{"formula": "C5H5NO3", "sg": "Pnma", "case": "4 GPa", "xc": "rVV10", "remark": "without LO-TO splitting", "highest optical phonon frequency at Γ [cm^-1]": 3157}
{"formula": "LiBiPd2O4", "sg": "P4/nmm", "case": "at 300 K", "xc": "r2SCAN", "percentage ratio of third-order to harmonic forces under classical thermal sampling": 16, "% of heat-carrying phonon scattering from 4ph processes": 4, "coherence contribution to lattice thermal conductivity in percent": 1}